Calculated properties

Calculations on MgHgGe$_{2}$P$_{4}$ (I$\bar{4}$) (bands: hse06, direction: fastest, kelvin: 300, field: 100, length: 50, height: 0.4) with ensemble Monte Carlo (on r2SCAN's valleys corrected by HSE06, with an input set by hand) (remark: with an input chosen by hand) yield a mean velocity of electrons over their first 50 nm at 100 kV/cm of 4.25 10⁷ cm/s and an electron mobility along the field by Monte Carlo of 2200 cm²/(V s).